Computed values

Calculations on KBrO4 (I41/a) with HSE06 yield a formation energy of -0.32 eV per atom. Measurements on KBrO4 (Pnma) find a formation enthalpy of -287.9 kJ/mol (298 K).
With r2SCAN, we obtain for Ti5AlTe2 (I4/mcm) a formation energy of -0.55 eV per atom.
Calculations on K(HF)2(AsF6) (C2/m) with r2SCAN yield a formation energy of -2.28 eV per atom.
Calculations on MgCr2O4 (Cmcm) with PBE0 yield a formation energy of -2.45 eV per atom. In the lab, MgCr2O4 (Fd-3m) shows a formation enthalpy of -418.54 kcal/mol (298 K).
Calculations on FeNi5Al4 (P4/mmm) with r2SCAN yield a formation energy of -0.53 eV per atom.
Calculations on monoclinic LiV2(PO4)3 with r2SCAN+U yield a formation energy of -2.51 eV per atom.
Calculations on Ti4SiB (P4/mcc) with r2SCAN yield a formation energy of -0.56 eV per atom.
Calculations on a two-dimensional crystal of AgBrCl (P21/m) (1L) with r2SCAN+D3(BJ) yield a formation energy of -0.43 eV per atom.